Calculated properties

crystal, space group, case, experiment, theory, remark, result
tetragonal La₂Pt₄Si₃Sb, #115, -, -, r2SCAN meta-GGA, -, states at the Fermi level per eV per atom of its element (La 5d) 0.75; states at the Fermi level per eV per atom of its element (La 4f) 0.12; states at the Fermi level per eV per atom of its element (Pt 5d) 0.31; states at the Fermi level per eV per atom of its element (Si 3p) 0.42; states at the Fermi level per eV per atom of its element (Sb 5s) 0.065; states at the Fermi level per eV per atom of its element (Sb 5p) 0.21
F-43m GaP(110) on C2/m AlNbO4(20-1), -, -, -, r²SCAN+rVV10 with HSE06 band edges, -, valence offset (film less substrate) 2.11 eV; conduction offset (film less substrate) -0.793 eV
orthorhombic LaYO₃, #73, (011) surface plane, -, r2SCAN meta-GGA, -, surface energy 1.1 J/m2
cubic Ca₆Fe₇V₃O₂₄, #220, -, "Ca3Fe2(Fe1.5V1.5)O12 (alloy, garnet, Ia-3d): saturation moment per atom 0.115 μB (ceramic, extrapolated to 0 K)", r²SCAN+U, -, magnetisation 0.12 T
trigonal Pt₂Al₃, #164, -, -, DFT-LDA, -, lowest optical phonon at the zone centre (negative if imaginary) 111.9 cm⁻¹
hexagonal Mg(0001) on top of cubic BaTe(100), -, -, -, r²SCAN+rVV10, this method failed a lab check: work of separation, work of separation 0.458 J/m²
orthorhombic Ti₆IrGa₅, #71, -, -, r2SCAN meta-GGA, -, states at Fermi level with spin-orbit coupling 0.62 per eV per atom
hexagonal HoRh₃Si₂, #191, -, -, r2SCAN meta-GGA, -, volume 16 Å³/atom
hexagonal RbPbIO₆, #182, -, -, r2SCAN meta-GGA, -, largest Pockels coefficient 0.74 pm/V; largest n3r 3.79 pm/V; largest n3r over the permittivity along the field 0.39 pm/V
RbBeInI4, P21/m, -, -, r²SCAN+rVV10, -, nearest neighbours (Be–I) 2.40 Å; nearest neighbours (In–I) 3.40 Å; nearest neighbours (Rb–I) 3.63 Å
orthorhombic Sr₂NiRuIn₄, #38, -, -, r2SCAN meta-GGA, -, interband ε2 (3 eV) 11; interband ε2 (5 eV) 5.7
InGa7Se6S2, P3m1, +1% uniaxial strain along [11-20], -, r²SCAN+D3(BJ), -, mean transverse strain -0.249 %
triclinic Na₂Co(CO₃)₂, #2, -, -, r²SCAN+U, -, formation energy -1.8 eV/atom
AgZnAsSe4, I-4, -, -, r2SCAN meta-GGA, -, mean electron effective mass 0.17 m_e
GdBiO3, R-3, -, -, r²SCAN and HSE06, -, highest polar longitudinal frequency 611 cm-1
tetragonal InGe₂Sb, #122, -, -, r²SCAN+rVV10, -, formation energy 0.1 eV/atom
a-O₀.₆₆₆₇Sn₀.₃₃₃₃, -, holes trapped by the film itself, -, HSE06 hybrid DFT, this method failed its lab check; a learned potential made the glass, standard deviation over sites of the transition level above valence band (+2/+1) 0.32 eV; standard deviation over sites of the transition level above valence band (+1/0) 0.16 eV; standard deviation over sites of the transition level above valence band (+2/0) 0.17 eV
monoclinic Tl₂CuHgI₆, #12, -, -, r²SCAN+rVV10, -, electron mass (along b) 0.67 m_e; electron mass (at 7° from [10−1]) 6.5 m_e; electron mass (at 16° from [101]) 16 m_e
BaNi5Ge3, Cmcm, -, -, r2SCAN meta-GGA, -, colour CIELAB (L*) 79; colour CIELAB (a*) 0.00; colour CIELAB (b*) 5; colour CIELAB (C*) 5
monoclinic Cs₂RbNdF₆, #14, -, -, r²SCAN shifted to the HSE06 gap, 4f levels left out, onset of direct absorption at 1 per μm 8.45 eV; calculated onset above band gap 0.14 eV; onset of direct absorption at 10 per μm 9.52 eV; direct absorption at 589 nm 0.00 per μm; efficiency of an ideal solar cell 0.5 μm thick by direct absorption 0.0 %
monoclinic Na₃CrPu₂Te₆, #12, -, -, r²SCAN+rVV10, -, energy above hull 41 meV/atom; cohesive energy 3.58 eV/atom; density 6.27 g/cm³; formation energy with spin-orbit coupling -1.102 eV/atom
trigonal Mg₂Cd₄SeTe₅, #156, "neutral Cd vacancy (VCd) (site 4 of 4), 48-atom host supercell", -, r2SCAN meta-GGA, -, mean outward shift of the defect site's first shell of neighbours -0.202 Å; largest shift of a host atom 0.246 Å
monoclinic HfSnS₄, #10, evaluated at temperature T = 300 K, -, r²SCAN+rVV10, -, lattice thermal conductivity (a) 5.0 W/(m K); lattice thermal conductivity (b) 8.9 W/(m K); lattice thermal conductivity (c) 1.3 W/(m K)
Ag2ZnSnS4, I-42m, "(110) surface, ending in half a plane of Ag2S2 over ZnSnS2", -, r2SCAN meta-GGA, -, outer atoms move out from slab middle (Ag) -0.62 Å; outer atoms move out from slab middle (S) 0.17 Å
MgZnO2, Pmc21, Fe on Mg's site, -, HSE06 hybrid DFT, -, emission width at 300 K (hole capture at charge 0) 0.68 eV
trigonal CuPtAsO₆, #163, -, -, r2SCAN meta-GGA, -, states at Fermi level with spin-orbit coupling 0.39 per eV per atom
orthorhombic ordered Hg₀.₆Zn₀.₄Te, #44, -, -, DFT (PBEsol), -, formation energy -0.2 eV/atom
Fe2SeS3, Pm, -, -, r²SCAN + spin-orbit coupling, -, valence spin splitting 4 meV; conduction spin splitting 0.00 meV
monoclinic RbKNaCl₃, #11, -, -, r²SCAN+rVV10 shifted to the HSE06 gap, -, onset of direct absorption at 1 per μm 6.23 eV; calculated onset above band gap 0.21 eV; onset of direct absorption at 10 per μm 7.03 eV; direct absorption at 589 nm 0.00 per μm; efficiency of an ideal solar cell 0.5 μm thick by direct absorption 0.0 %
La8GeSe4S3, R-3m, "Br substituting for Se (site 2 of 2), 25% Br", -, DFT-LDA, -, density of states within about 0.4 eV of the Fermi level 0.406 states/eV per atom
arsenopyrite FeAsS, -, -, -, r2SCAN meta-GGA, -, vibrational free energy (50 K) 53 meV/atom; vibrational free energy (100 K) 52 meV/atom; vibrational free energy (200 K) 43 meV/atom; vibrational free energy (298 K) 25 meV/atom; vibrational free energy (600 K) -67 meV/atom; vibrational free energy (1000 K) -248 meV/atom
rhombohedral Hf₃Fe₄Al, #166, -, -, DFT (PBEsol), -, volume 14 Å³/atom